zinc-blende AlAs (F-43m), +0.5% uniaxial strain along [111] by GFN1-xTB (tight binding) → E_strain 0.151 meV atom⁻¹, uniaxial stress (+ tensile, − compressive) 0.467 GPa
Ba2MgF6 (No. 139) by r2SCAN+rVV10 → static dielectric constant 11.3
PbICl (Pnma) by r2SCAN (remark: without LO-TO splitting) → highest phonon wavenumber at q = 0 (without LO–TO splitting) 193 cm-1
PbCuOBr (No. 129) by HSE06+D3 → calculated E_gap 1.95 eV
Ba-S defect in Ga35In1N36 by VASP (HSE06 on PBE+U geometries) → energy level above the valence-band maximum (VBM) 1.278 eV, optical emission energy Eem 1.38 eV, radiative electron capture rate constant 0.290 10⁻¹³ cm³/s
ordered Rb0.5K0.5Br3 (No. 10), gap: HSE06, wavelength: 589, thickness: 500 by r2SCAN with spin-orbit coupling, by independent particles and with the shift to HSE06's gap, where absorption reaches 1 per μm (remark: by direct transitions alone, 0.20 eV above the indirect gap) → absorption onset (α = 1 μm⁻¹) with SOC 3.38 eV
CuRhTeSe3 (No. 2) by r2SCAN → volumetric mass density 7.27 g cm⁻³, energy relative to competing phases 42 meV atom⁻¹, cohesive energy per atom 3.49 eV/atom, electronic DOS g(EF) 0.30 per eV per atom
LiSi2BO6 (No. 122) by PBE → bulk modulus K 66 GPa
Li4Cl3F (No. 221) by PBEsol → bulk modulus K 39 GPa
TcPt (No. 187) by r2SCAN → formation enthalpy -0.07 eV/atom
Hf5ZnTe2 (No. 140) by r2SCAN+rVV10 → volumetric mass density 12.45 g cm⁻³, energy relative to competing phases 49 meV atom⁻¹, cohesive energy per atom 5.49 eV/atom, electronic DOS g(EF) 0.52 per eV per atom
Co2UO6 (No. 162) by r2SCAN → Debye average elastic wave velocity (vm) 3.77 km/s, highest acoustic velocity v_max over all propagation directions 7.10 km/s, lowest elastic wave velocity along any direction 3.02 km/s, polycrystalline acoustic impedance 54.4 MRayl, amorphous limit of the lattice thermal conductivity at room temperature from the Cahill model 1.28 W/mK
rock-salt TiC (Fm-3m) by WC → DOS near EF (about ±0.4 eV) 0.162 states/eV per atom
U3Rh2HgZn3 (No. 189), element: H by r2SCAN → mean hydrogen binding energy in the H-filled host 0.11 eV
ZrScN2 (No. 59), (2+2) SL by r2SCAN → cell volume per atom 11.7 Å3/atom
Nd2Cu2Cd (No. 65) by r2SCAN → volumetric mass density 7.63 g cm⁻³, energy relative to competing phases -4 meV atom⁻¹, electronic DOS g(EF) 0.80 per eV per atom